Q: What does r2SCAN with HSE06 band edges give for interstitial O in Sr6Al7O16F [I-42d]?
A: The (0/+) CTL above the VBM is 0.70 eV and the (0/+) CTL below the CBM is 4.56 eV.

Task: estimate the HSE result for interstitial Sr in Sr6TiO8 [Fm-3m] (remark: further charges may be stable).
Answer: (+/2+) CTL above the VBM 3.84 eV and (+/2+) CTL below the CBM 0.90 eV

Task: estimate the r2SCAN with HSE06 band edges result for interstitial Sr in Sr2Hf3O8 [C2/m] (remark: further charges may be stable).
Answer: (+/2+) CTL above the VBM 4.86 eV and (+/2+) CTL below the CBM 1.09 eV

Task: estimate the DD-RSH-CAM result for a vacant O site (Va_{O}) in ferroelectric LiNbO₃ (remark: further charges may be stable).
Answer: (+/2+) CTL above the VBM 4.77 eV, (+/2+) CTL below the CBM 1.43 eV, (0/+) CTL above the VBM 5.30 eV and (0/+) CTL below the CBM 0.90 eV

Q: What does HSE give for N on O's site in HfSnSi2O7 [C2] (site 2b at 0 0.63 0.5)?
A: The (-/+) CTL above the VBM is 1.40 eV and the (-/+) CTL below the CBM is 2.76 eV.

Task: estimate the r2SCAN+rVV10 with HSE06 band edges result for a Fe atom occupying a Sn lattice site (Fe_{Sn}) in Sn₂TeSe₆ [C2/m, #12] (remark: further charges may be stable).
Answer: (-/0) CTL above the VBM 0.30 eV and (-/0) CTL below the CBM 0.29 eV

Task: estimate the DD-RSH-CAM result for a Ga atom occupying a Ge lattice site (Ga_{Ge}) in GeNb₂O₆ [Cc, #9].
Answer: (0/+) CTL above the VBM 1.90 eV, (0/+) CTL below the CBM 1.18 eV, (-/0) CTL above the VBM 2.22 eV and (-/0) CTL below the CBM 0.86 eV

Task: estimate the HSE result for a F atom occupying a S lattice site (F_{S}) in Tl₂SiS₃ [P1̄, #2] (site 2i at 0.3 0.75 0.6).
Answer: (-/+) CTL above the VBM 2.28 eV and (-/+) CTL below the CBM 0.36 eV